La3Pt5Zn6 [Pmmn] by r²SCAN -> states at the Fermi level per eV per atom of its element (La 5d) 0.94, states at the Fermi level per eV per atom of its element (La 4f) 0.11, states at the Fermi level per eV per atom of its element (Pt 5d) 0.20, states at the Fermi level per eV per atom of its element (Zn 3d) 0.009